Compound  Symmetry  Method  Result
triclinic Co$_{5}$O$_{14}$Si$_{2}$Ta$_{2}$  P-1, No. 2  r2SCAN+U+rVV10  magnetic moment 0.0 μB/atom
rhombohedral ordered Mg$_{0.5}$Zn$_{0.5}$HfRh$_{2}$  R-3m, No. 166  r2SCAN  density of states at the Fermi level with spin-orbit coupling 0.16 per eV per atom; cohesive energy including spin-orbit coupling 5.44 eV per atom